ordered CuTe0.5Se1.5 [Cc, no. 9] | HSE06+D3 | formation energy: -0.10 eV/atom
Cs2Ce2NpS6 (cesium cerium neptunium sulfide) [C2/m, no. 12] | r2SCAN+rVV10 | formation energy: -2.05 eV/atom
Ba2Ca2Bi3 [C2/m] | r2SCAN+rVV10 | formation energy: -1.09 eV/atom
Pd9Si2 (palladium silicide) [Pnma, no. 62] | r2SCAN | formation energy: -0.45 eV/atom
SrPb3S4 (strontium lead sulfide) [Pm-3m, no. 221] | r2SCAN+rVV10 | formation energy: -1.13 eV/atom
AsSbSe4 [P1, no. 1] | r2SCAN+rVV10 | formation energy: -0.16 eV/atom
LaRu12B6 (lanthanum ruthenium boride) [R-3m, no. 166] | PBEsol | formation energy: -0.25 eV/atom
Sr4Hf3O10 (strontium hafnium oxide) [I4/mmm, no. 139] | r2SCAN | formation energy: -3.54 eV/atom